First-principles data

| crystal | space group | theory | formation energy relative to the convex hull [meV per atom] | atomisation energy per atom [eV/atom] | density of states at the Fermi energy [per eV per atom] | bare Sommerfeld coefficient [mJ/(mol K²)] | ρ_calc [g/cm^3] | spin-orbit-corrected formation energy per atom [eV/atom] |
|---|---|---|---|---|---|---|---|---|
| CuAu6 | R-3m, #166 | DFT (r2SCAN) | 44 | 3.47 | 0.27 | 4.41 | 17.52 | 0.022 |